{"compound": "V4C2AsSe", "space_group": "P-6m2", "method": "HSE06 hybrid DFT", "enthalpy of formation [eV/atom]": -0.66}
{"compound": "In3BN2P2", "space_group": "P-4m2", "method": "GGA-PBEsol", "lowest q = 0 optical phonon frequency ν_opt (minus sign if imaginary) [1/cm]": 66.41}
{"compound": "TbVB4", "space_group": "Pbam", "system": "(211) surface, ending in TbVB4 over TbVB4", "method": "r2SCAN meta-GGA", "workfunction [eV]": 3.89}
{"compound": "SrCaAgAs", "space_group": "F-43m", "method": "AM05", "longitudinal sound speed in the polycrystalline material [km s⁻¹]": 3.896, "v_t (polycrystal) [km s⁻¹]": 2.231, "Debye temperature from elastic wave velocities [K]": 251.1}
{"compound": "CaAg2Sn", "space_group": "Pmmn", "system": "119Sn Mössbauer spectrum", "method": "r2SCAN meta-GGA", "Sn isomer shift δ (vs. CaSnO3 or SnO2) [mm/s]": 1.89, "ΔE_Q(Sn) [mm/s]": 0.67, "V_zz at the Sn nucleus [×10²¹ V/m²]": -7.96, "EFG asymmetry (Sn)": 0.23}
{"compound": "AlVO4 (aluminium orthovanadate)", "space_group": "P-1", "system": "N substituting for O (N_O), Wyckoff position 2i (0.16, 0.37, 0.67)", "method": "r2SCAN with HSE06 band edges", "remark": "further charges may be stable", "unpaired electron number in the q = +2 state": 1, "unpaired electron number in the q = 0 state": 1, "unpaired electron number in the q = -1 state": 0.00}
{"compound": "Na2HfTe2S", "space_group": "C2/m", "method": "r2SCAN+rVV10", "Bader volume averaged over Na sites [Å^3]": 9.8, "Bader volume averaged over Hf sites [Å^3]": 14.2, "Bader volume averaged over Te sites [Å^3]": 45.0, "Bader volume averaged over S sites [Å^3]": 34.0}
{"compound": "SmBCO (Sm123)", "system": "(010) surface, terminated by Cu3O4 over Ba2SmO3 and, on the other side, terminated by Ba2SmO3 over Cu3O4", "method": "r2SCAN meta-GGA", "average surface energy [J/m^2]": 1.11, "average of the principal surface stresses (mean of both faces, tension positive) [N/m]": 2.3}
{"compound": "Ag5Zn2Al5", "space_group": "C2/m", "method": "r2SCAN meta-GGA", "cell volume per atom [A^3/atom]": 16.1}
{"compound": "CuCrO4 (cupric chromate)", "space_group": "C2/c", "method": "HSE06 hybrid DFT", "clamped-ion dielectric permittivity ε(∞)": 3.87, "n": 1.97, "birefringence Δn": 0.309, "reflectivity below the band gap": 0.106, "electronic polarizability [Å³ per formula unit]": 10.2}
{"compound": "Na2SrMg(PO4)2", "space_group": "C2/c", "method": "r2SCAN meta-GGA", "mean Bader effective charge Q_B of Na [e]": 0.89, "mean Bader effective charge Q_B of Sr [e]": 1.68, "mean Bader effective charge Q_B of Mg [e]": 1.79, "mean Bader effective charge Q_B of P [e]": 3.87, "mean Bader effective charge Q_B of O [e]": -1.63}
{"compound": "ThOs4B4", "space_group": "P42/n", "method": "r2SCAN meta-GGA", "enthalpy of formation [eV/atom]": -0.48}
{"compound": "Cu2MnGeTe2S2", "space_group": "C2", "method": "r2SCAN meta-GGA", "Θ_CW [K]": -66}
{"compound": "orthorhombic dicalcium silicide", "system": "mobile electrons", "method": "HSE06 + SOC", "Seebeck coefficient α for a doping density of 1e+18/cm³ at 900 K [μV K⁻¹]": -383, "Seebeck coefficient α for a doping density of 1e+19/cm³ at 900 K [μV K⁻¹]": -396, "Seebeck coefficient α for a doping density of 1e+20/cm³ at 900 K [μV K⁻¹]": -229, "Seebeck coefficient α for a doping density of 1e+21/cm³ at 900 K [μV K⁻¹]": -107}
{"compound": "CoRh4Ni2Cu", "space_group": "P4mm", "method": "GGA-PBEsol", "enthalpy of formation [eV/atom]": 0.08}
{"compound": "Ba2Pd3AgGe4", "space_group": "P-4m2", "method": "r2SCAN meta-GGA", "CIE L*": 83, "CIELAB a*": -5, "colour coordinate b*": 21, "C*": 22}
{"compound": "(10-1)-oriented La2ScRhO6 surface", "space_group": "P21/c", "system": "terminated by 2 O over O, from the bulk band edges", "method": "r2SCAN meta-GGA", "surface ionization potential [eV]": 4.51}
{"compound": "Ca3In2As4", "space_group": "Pnnm", "system": "As-site vacancy (V_As), Wyckoff site 4g, x = 0.26, y = 0.57, z = 0, growth conditions minimizing the defect's E_form", "method": "r2SCAN+rVV10 with HSE06 band edges", "E_f(q = +1, E_F = E_VBM) [eV]": 1.04, "E_f(q = 0, E_F = E_VBM) [eV]": 1.41, "E_f(q = -1, E_F = E_VBM) [eV]": 1.96}
{"compound": "L12 ZrPt3", "space_group": "Pm-3m", "system": "electrons", "method": "r2SCAN + SOC", "remark": "The undoped crystal's own electrons and holes change the coefficient by 10 μV/K or more up to 10²¹ per cm³ at 300 K, up to 10²¹ at 600 K and up to 10²¹ at 900 K, and the second set's often at heavier doping and lower temperature too. Those values hang on the overlap, and on giving electrons and holes the same relaxation time. HSE06 gives these bands no gap", "Seebeck coefficient α for a doping density of 1e+18/cm³ at 600 K [μV K⁻¹]": -20, "Seebeck coefficient α for a doping density of 1e+19/cm³ at 600 K [μV K⁻¹]": -20, "Seebeck coefficient α for a doping density of 1e+20/cm³ at 600 K [μV K⁻¹]": -22, "Seebeck coefficient α for a doping density of 1e+21/cm³ at 600 K [μV K⁻¹]": -32}
{"compound": "Mn3C2", "space_group": "R-3c", "system": "(0001) surface, ending in C over 3 Mn", "method": "r2SCAN meta-GGA", "E_surf [J/m^2]": 2.28}
{"compound": "C7H14BiNO2S2", "space_group": "P21", "method": "r2SCAN meta-GGA", "electronic band gap at the r2SCAN level without SOC [eV]": 3.43}
{"compound": "SrZn2Sb2", "space_group": "P-3m1", "method": "r2SCAN+rVV10", "density of states at the Fermi level [per eV per atom]": 0.010}
{"compound": "amorphous Ca0.9Al0.1O1.05 on GaN", "method": "r2SCAN with hybrid band edges", "remark": "a learned potential made the glass", "valence band offset (VBO, hole barrier) [eV]": 0.879}
{"compound": "TaON", "space_group": "C2/m", "system": "Co on Ta's site, site 4i at 0.19 0 0.8", "method": "HSE06 hybrid DFT", "charge-state transition level (+/0) referenced to the VBM [eV]": 0.46, "charge-state transition level (+/0) under the CBM [eV]": 2.91, "charge-state transition level (0/−) referenced to the VBM [eV]": 0.80, "charge-state transition level (0/−) under the CBM [eV]": 2.58, "charge-state transition level (−/2−) referenced to the VBM [eV]": 1.15, "charge-state transition level (−/2−) under the CBM [eV]": 2.23}